DFT results

Within HSE06+D3, vacancy-ordered double perovskite cesium hexabromopalladate(IV) (Fm-3m, #225) is found to have a calculated Eg (direct) of 1.59 eV and a D_calc of 4.89 g/cm^3. CsICl2 (R-3m) was studied in DD-RSH-CAM with spin-orbit coupling, where its offset of the lowest direct gap above the band gap calculated with DD-RSH-CAM equals 0.25 eV. Within RPBE, Al2InP3 (I-4m2, #119) (constrained to the GaAl2P3 lattice) is found to have a calculated VBM–CBM gap of 1.5 eV. Within r²SCAN+U, O3-NaCrO2 (R-3m) is found to have a D_calc of 4.37 g/cm^3 and an energy relative to the most stable decomposition products of -164 meV atom⁻¹.